The (001) surface of GeS2 [P42/nmc] was studied in band alignment in G0W0 (on r2SCAN's bands), where its surface ionisation energy by G0W0 equals 7.00 eV and its surface electron affinity by G0W0 equals 4.26 eV.

Within band alignment in G0W0 (on r2SCAN's bands), the (010) surface of F8 Hf1 Pb1 [No. 65] is found to have a surface ionisation energy by G0W0 of 12.80 eV and a surface electron affinity by G0W0 at the most stable face of 6.67 eV.